Simulation summary

1. B11 ZrAg: DFT-r2SCAN zirconium phonon band centre 157 cm^-1, silver phonon band centre 110 cm^-1
2. rhombohedral Zn2GeO4: DFT-r2SCAN zinc phonon band centre 190 cm^-1, germanium phonon band centre 300 cm^-1, oxygen phonon band centre 469 cm^-1
3. BiSbSe3 (#62): r2SCAN+rVV10 bismuth phonon band centre 75 cm^-1, antimony phonon band centre 98 cm^-1, selenium phonon band centre 123 cm^-1
4. Sc3SnS6 (R-3): DFT-r2SCAN scandium phonon band centre 203 cm^-1, tin phonon band centre 121 cm^-1, sulfur phonon band centre 229 cm^-1
5. CdIn4Br6 (#128): r2SCAN+rVV10 cadmium phonon band centre 93 cm^-1, indium phonon band centre 51 cm^-1, bromine phonon band centre 84 cm^-1
6. PtSiSb (Pbca): DFT-r2SCAN average phonon frequency ⟨ω⟩ 199 cm^-1, TD derived from the average phonon frequency 382 K, widest phononic band gap 66 cm^-1, ZPE 37.0 meV per atom, cv at 298 K 0.198 J/(g K)
7. AgSiF5 (#15): DFT-r2SCAN silver phonon band centre 81 cm^-1, silicon phonon band centre 547 cm^-1, fluorine phonon band centre 360 cm^-1
8. α-PbO (#129): r2SCAN+rVV10 lead phonon band centre 95 cm^-1, oxygen phonon band centre 350 cm^-1